Formula & Symmetry & Case & Functional & Remark & Result \\
\hline
RaSrMgMoO$_6$ & F$\bar{4}$3m & keeping the BaSrMgMoO$_6$ lattice & PBEsol & - & calculated band gap 2.2 eV \\
KCaF3 & Pnma & - & r2SCAN & - & quadrupole coupling size (Ca) 0.384 MHz; highest NQR line (Ca) 0.079 MHz \\
GdCrSeO$_6$ & P$\bar{3}$1c & - & HSE06 & - & calculated least direct gap 3.80 eV \\
Sc10Ge3Si3 & P-62m & - & r2SCAN & - & highest phonon energy 42 meV \\
Nb3Ga2 on Ge(110) & - & - & r2SCAN & - & interface energy 1.03 J/m² \\
B$_4$N$_3$P & Amm2 & $\mathrm{C_{P}}$, on 1 of 8 sublattice sites & HSE06 & doubtful: it includes the strain energy of another functional's geometry & substitution energy -2.8 eV \\
K$_2$CaH$_3$F & Immm & - & r2SCAN & - & energy above hull 26 meV/atom; cohesive energy 2.86 eV/atom; density 1.72 g/cm³ \\
Ti$_3$C & Cmmm & - & r2SCAN & - & lowest optical phonon at the zone centre (negative if imaginary) 192.4 cm⁻¹ \\
MgCrP$_2$O$_7$ & P2$_1$/c & - & r²SCAN+U shifted to the HSE06 gap & - & refractive index at long wavelengths 1.62; electronic permittivity 2.63; refractive index at 589 nm 1.64; birefringence at long wavelengths 0.023; birefringence at 589 nm 0.024; Abbe number 73 \\
MgScCo$_2$Ni$_2$ & Imm2 & - & PBEsol & - & volume 13 Å³/atom \\
Si3As2S3 & Imm2 & - & DD-r²SCANH with spin-orbit coupling & - & excess of the least direct gap over the band gap by DD-r2SCANH 0.00 eV \\
FrCs$_3$Cl$_4$ & Cmmm & - & PET-MAD-S 1.6 (machine-learned potential) & - & shear modulus (Hill average) 5.54 GPa; Young's modulus (Hill average) 14.66 GPa; Poisson's ratio (Hill average) 0.323; longitudinal speed of sound in a polycrystal 2.410 km/s; transverse speed of sound in a polycrystal 1.231 km/s; elastic Debye temperature 116.9 K \\
Sc$_6$P$_3$Se$_2$S & C2/m & $\mathrm{V_{Sc}}^{×}$, Sc-rich chemical potentials, position 4i, (x, y, z) = (0.16, 0, 0.1) & r2SCAN & - & unrelaxed formation energy 2.83 eV; change of net moment 0.0 μB \\
SnPbGe$_6$Se$_6$Te$_2$ & Pm & - & MACE-MPA-0 (machine-learned potential) & - & formation energy -0.3 eV/atom \\
SrLaCuAlO5 & Pbcm & - & r2SCAN & - & energy above hull 34 meV/atom; cohesive energy 5.88 eV/atom; density 5.53 g/cm³ \\
C$_3$H$_2$N$_2$O$_3$ & P2$_1$/c & - & r²SCAN+rVV10 & - & volume 10 Å³/atom \\
AuOsBr$_6$ & C2/m & - & r²SCAN+rVV10 & - & formation energy -0.2 eV/atom \\
HfSnTiSe$_6$ & Cm & - & rVV10 & - & highest zone-centre vibration of the computed cell 248.4 cm⁻¹ \\
ε-TiO & - & - & HSE06 & - & density of states within about 0.2 eV of the Fermi level 0.060 states/eV per atom \\
Cu$_5$SnAs & P4/mmm & - & r2SCAN & - & states at the Fermi level per eV per atom of its element (Cu 3d) 0.11; states at the Fermi level per eV per atom of its element (Sn 5s) 0.078; states at the Fermi level per eV per atom of its element (Sn 5p) 0.47; states at the Fermi level per eV per atom of its element (As 4s) 0.023; states at the Fermi level per eV per atom of its element (As 4p) 0.42 \\
Ta$_6$C$_3$N & R3 & - & r2SCAN & - & resistivity times mean free path along worst axis 17.7 ×10⁻¹⁶ Ω m² \\
V$_4$AlC$_3$ MAX phase & - & - & r2SCAN & - & permittivity at 633 nm (ε1) 2.1; permittivity at 633 nm (ε2) 23 \\
Ag2CdZrS4 & I-42m & -1.5% biaxial strain in the (100) plane & PBEsol & - & lowest optical phonon at the zone centre (negative if imaginary) 28.02 cm⁻¹ \\
NaTiP$_2$O$_7$ & P2$_1$/c & - & r²SCAN+U & - & calculated band gap 1.9 eV \\